GaSnO2Cl (space group P21/m, #11)
functional: r2SCAN+rVV10
E_hull: 91 meV atom⁻¹
E_coh: 4.34 eV/atom
D_calc: 4.26 g/cm^3
formation energy with SOC: -1.636 eV/atom

Cs3Pb2CuF9 (space group C2/m)
functional: r2SCAN
E_hull: 21 meV atom⁻¹
E_coh: 3.88 eV/atom
D_calc: 5.97 g/cm^3
formation energy with SOC: -2.534 eV/atom

CsTl(SH)2 (space group I4/m, #87)
functional: r2SCAN+rVV10
E_hull: 14 meV atom⁻¹
E_coh: 2.95 eV/atom
D_calc: 4.78 g/cm^3
formation energy with SOC: -0.600 eV/atom

tetragonal CsSnBr3
functional: r2SCAN+rVV10
E_hull: 1 meV atom⁻¹
E_coh: 3.09 eV/atom
D_calc: 4.29 g/cm^3
formation energy with SOC: -1.347 eV/atom

hambergite (Be2(BO3)(OH))
functional: r2SCAN
E_hull: 0.0 meV atom⁻¹
E_coh: 5.97 eV/atom
D_calc: 2.38 g/cm^3
experiment: density 2.35 g/cm³ (hambergite, 298 K)

LiPSeS2 (space group C2/m, #12)
functional: r2SCAN
E_hull: 33 meV atom⁻¹
E_coh: 3.31 eV/atom
D_calc: 2.73 g/cm^3

Li3Mn2Cl7 (space group Cmc21)
functional: r2SCAN+U
E_hull: 36 meV atom⁻¹
D_calc: 2.58 g/cm^3

BaSn2IF5 (space group Pmma)
functional: r2SCAN+rVV10
E_hull: 0.0 meV atom⁻¹
E_coh: 4.45 eV/atom
D_calc: 5.53 g/cm^3
formation energy with SOC: -2.766 eV/atom